Calculated properties

compound; symmetry; method; local magnetic moment on Fe [Bohr magnetons]; local magnetic moment on Rh [Bohr magnetons]
MgFeRh4Al2; P4/mmm; r²SCAN; 3.41; 0.34